DFT results

DFT-r2SCAN run on Ag2CeSrF8 in Pmmm, No. 47 finished: E_f = -3.1 eV atom⁻¹
DFT-r2SCAN run on AgSbOSe in P21, No. 4 finished: E_hull = 89 meV atom⁻¹, E_coh per atom = 3.31 eV atom⁻¹, D_calc = 5.95 g/cm^3, DFT+SOC formation energy = -0.601 eV atom⁻¹
WC run on Al4CdP4Se in R3m, No. 160, neutral phosphorus vacancy defect (site 2 of 4), supercell size: 40 atoms (remark: doubtful: the moment doesn't fit the electron count, so bands are partly filled on this k-mesh) finished: theoretical largest eigenvalue gap in the neighborhood of the Fermi level = 0.411 eV, theoretical HOMO-LUMO gap = 0.000 eV
DFT-r2SCAN run on Pt6NiV2 in Fmmm, No. 69 finished: vanadium electric field gradient (Vzz) = -1.74 ×10²¹ V/m², asymmetry parameter η of the V EFG tensor = 0.55, magnitude of e²qQ/h at the V site = 2.19 MHz, max. NQR freq. (V) = 0.454 MHz, nickel electric field gradient (Vzz) = 1.16 ×10²¹ V/m², asymmetry parameter η of the Ni EFG tensor = 0.49